First-principles data

* hexagonal TaB2 (0001) on Cu3Au-type NbIr3 (111): r2SCAN+rVV10 work of separation 5.92 J/m², shortest distance across 2.51 Å, contact potential -0.46 eV
* orthorhombic TiSi (210) on cubic BaTe (100): r2SCAN+rVV10 (remark: this method failed a lab check: work of separation) work of separation 0.981 J/m²
* tetragonal Sn (101) on CrB-type NiB (010): r2SCAN+rVV10 work of separation 1.77 J/m², shortest distance across 2.55 Å, contact potential -0.860 eV
* P63/mmc Zr(0001) on I41/amd NbBO4(100): r2SCAN+rVV10 (remark: this method failed a lab check: work of separation) work of separation 3.61 J/m²
* fcc Cu (100) on tetragonal PbTiO3 (100): r2SCAN+rVV10 (remark: this method failed a lab check: work of separation) work of separation 1.35 J/m²
* tetragonal CuGaS2 (110) on cubic Si (110): r2SCAN+rVV10 work of separation 2.15 J/m², shortest distance across 2.23 Å
* oP10-CrB4 (001) on cubic SrMg (110): r2SCAN+rVV10 work of separation 2.59 J/m², shortest distance across 2.33 Å, contact potential 1.99 eV
* B1 LiF (100) on orthorhombic Ag2SO4 (011): r2SCAN+rVV10 work of separation 0.452 J/m², shortest distance across 2.09 Å, interface dipole -0.429 eV
* R-3m PdCoO2(0001) on Fm-3m ScB12(111), fit 2: r2SCAN+rVV10 work of separation 5.60 J/m², shortest distance across 2.06 Å, contact potential -1.73 eV
* hexagonal TaB2 (10-12) on trigonal Se (10-10): r2SCAN+rVV10 (remark: this method failed a lab check: work of separation) work of separation 2.85 J/m²
* P21/c XeF4(10-2) on P21/c La2Si2O7(011): r2SCAN+rVV10 work of separation 0.86 J/m², shortest distance across 2.23 Å, interface dipole 3.03 eV
* cubic OsSi (110) on cubic PbTiO3 (110): r2SCAN+rVV10 work of separation 2.09 J/m², shortest distance across 1.69 Å, interface dipole 1.97 eV
* Fm-3m BaO(100) on P4mm BaTiO3(110), fit 2: r2SCAN+rVV10 work of separation 0.605 J/m², shortest distance across 2.56 Å, interface dipole -1.18 eV
* cubic ZnSe (110) on chalcopyrite AgAlTe2 (101): r2SCAN+rVV10 work of separation 0.217 J/m², shortest distance across 2.48 Å, interface dipole -0.0196 eV
* cubic ScS (100) on cubic Ir (100), fit 3: r2SCAN+rVV10 work of separation 3.29 J/m², shortest distance across 2.54 Å, contact potential -2.99 eV
* D03 Fe3Si (111) on monoclinic Lu2SiO5 (10-1): r2SCAN+rVV10 (remark: this method failed a lab check: work of separation) work of separation 1.44 J/m²
* film of Ta (110) on In2O3 (110) (bixbyite type): r2SCAN+rVV10 (remark: this method failed its lab check) work of separation 3.30 J/m², work of adhesion (at most twice the metal's surface energy) 3.30 J/m², contact angle 81 degrees
* α-Th (111) on β-MoTe2 (001): r2SCAN+rVV10 work of separation 1.76 J/m², shortest distance across 3.15 Å, contact potential -1.17 eV
* film of Pt (111) on bixbyite-structured Sc2O3 (110): r2SCAN+rVV10 (remark: this method failed a lab check: a work of adhesion's change between two substrates) work of separation 1.40 J/m², work of adhesion (at most twice the metal's surface energy) 1.40 J/m², contact angle 110 degrees
* hexagonal Hf3Al3C5 (0001) on tetragonal TiAl3 (001): r2SCAN+rVV10 work of separation 3.00 J/m², shortest distance across 2.63 Å, contact potential -0.923 eV
* Tl(0001) on MgB2(10−11) (aluminium diboride structure): r2SCAN+rVV10 work of separation 1.24 J/m², work of adhesion (at most twice the metal's surface energy) 0.94 J/m², contact angle 0 degrees, spacing 2.44 Å
* rhombohedral NiS (02-21) on orthorhombic CaAg (001): r2SCAN+rVV10 work of separation 2.27 J/m², shortest distance across 2.50 Å, contact potential 2.22 eV
* I-4 Cu2ZnGeTe4(001) on Fm-3m PbS(100): r2SCAN+rVV10 work of separation 0.613 J/m², shortest distance across 2.33 Å
* cubic ZrRu (110) on monoclinic Cu2SnS3 (010): r2SCAN+rVV10 (remark: this method failed a lab check: work of separation) work of separation 2.70 J/m²
* hexagonal La (0001) on C15 PrPt2 (111): r2SCAN+rVV10 work of separation 2.74 J/m², shortest distance across 2.75 Å, contact potential -0.57 eV
* orthorhombic perovskite SrNbO3 (010) on fcc Cu (100): r2SCAN+rVV10 work of separation 1.74 J/m², shortest distance across 2.15 Å, contact potential -2.68 eV
* rhombohedral Sb (01-15) on tetragonal GeO2 (100), fit 2: r2SCAN+rVV10 (remark: this method failed a lab check: work of separation) work of separation 0.286 J/m²
* F-43m BeSe(110) on Pnma InSbS3(001): r2SCAN+rVV10 work of separation 0.17 J/m², shortest distance across 3.32 Å, interface dipole -0.05 eV
* 2L-Nb3RhSe8: r2SCAN+rVV10 (remark: this method failed a lab check: work of separation) work of separation 0.356 J/m²
* hexagonal YB2 (11-20) on cubic ZnAl2O4 (110): r2SCAN+rVV10 (remark: this method failed a lab check: work of separation) work of separation 2.89 J/m²
* trigonal Ti2O (0001) on cubic BN (110): r2SCAN+rVV10 (remark: this method failed a lab check: work of separation) work of separation 3.89 J/m²
* tetragonal Mn2Au (001) on face-centered cubic Pd (111), fit 2: r2SCAN+rVV10 work of separation 4.10 J/m², shortest distance across 2.35 Å, contact potential -1.38 eV